First-principles data

Cs₂AuCl (#225)
functional: PET-OMat-S (machine-learned potential)
bulk modulus: 12 GPa

La₂CdAl₇ (#99)
functional: PET-OMAD-S (machine-learned potential)
bulk modulus: 66 GPa

YAuO₃ (#11)
functional: r²SCAN
bulk modulus: 124 GPa

TaMo₃S₄Se₄ (#156)
functional: r²SCAN+D3(BJ)
bulk modulus: 55 GPa